Computed values

Task: estimate the r2SCAN with HSE06 band edges result for the rubidium vacancy (VRb) in orthorhombic RbNa$_2$BO$_3$ in Pmmn (remark: further charges may be stable).
Answer: ε(0/1-) − E$_v$ 1.42 eV and E$_c$ − ε(0/1-) 3.43 eV

Q: What does r²SCAN give for La on Al's site in alpha-Al2O3 in R-3c?
A: The ε(2+/1+) − E$_v$ is -0.15 eV and the ε(1+/0) − E$_v$ is 0.30 eV.

Q: What does r2SCAN with HSE06 band edges give for the calcium vacancy (VCa) in monoclinic SrCa$_3$Hf$_4$O$_{12}$ in Pm (Wyckoff 1b, (x, y, z) = (0.5, 0.5, 0.41))?
A: The ε(2+/1-) − E$_v$ is 1.06 eV, the E$_c$ − ε(2+/1-) is 5.01 eV, the ε(1-/2-) − E$_v$ is 1.34 eV and the E$_c$ − ε(1-/2-) is 4.73 eV.

Q: What does r2SCAN with HSE06 band edges give for a zirconium antisite on the hafnium site (ZrHf) in triclinic HfZr$_3$O$_8$ in P1 (remark: further charges may be stable)?
A: The ε(2+/0) − E$_v$ is 0.53 eV and the E$_c$ − ε(2+/0) is 5.01 eV.